CsAlBr4 in Pnma / PET-OMAD-S+D3(BJ) (machine-learned potential) / cell volume V 822.6 Å³ / number of atoms in the cell 24 / volume per atom 34.28 Å³
Ga2Te in P4_12_12 / r2SCANh / cell volume V 703.9 Å³ / number of atoms in the cell 24
Hf2Sn in I4/mmm / PBEsol / cell volume V 127.0 Å³ / number of atoms in the cell 6 / volume per atom 21.16 Å³
HfPd5 in Cmmm / r2SCAN / cell volume V 186.7 Å³ / number of formula units Z 2
BaCF in C2/m / PET-MAD-S 1.6 (machine-learned potential) / cell volume V 258.2 Å³ / number of atoms in the cell 12
Ba2ZnAsSb in P2_1/m / HSE06 / cell volume V 354.3 Å³ / number of atoms in the cell 10
anti-NiAs-type CrH / HSE06+D3 / cell volume V 33.20 Å³ / number of atoms in the cell 4
Sr2PdCuAs2 in P-6m2 / MACE-MPA-0 (machine-learned potential) / cell volume V (Z = 1) 141.0 Å³